formula	space group	functional	result
Y6GeAs2Se3	C2/m, no. 12	r2SCAN	mean Bader charge (Y) 1.77 e; mean Bader charge (Ge) -2.15 e; mean Bader charge (As) -1.95 e; mean Bader charge (Se) -1.53 e
AgGe2O2(AsO4)	C2/c, no. 15	r2SCAN	mean Bader charge (Ag) 0.72 e; mean Bader charge (Ge) 2.51 e; mean Bader charge (As) 1.85 e; mean Bader charge (O) -1.26 e
Zr2AsN	P63/mmc	r2SCAN	mean Bader charge (Zr) 1.73 e; mean Bader charge (As) -1.50 e; mean Bader charge (N) -1.97 e
Sc2MgPd4Zn	R-3m, no. 166	r2SCAN	mean Bader charge (Sc) 1.64 e; mean Bader charge (Mg) 1.57 e; mean Bader charge (Pd) -1.26 e; mean Bader charge (Zn) 0.20 e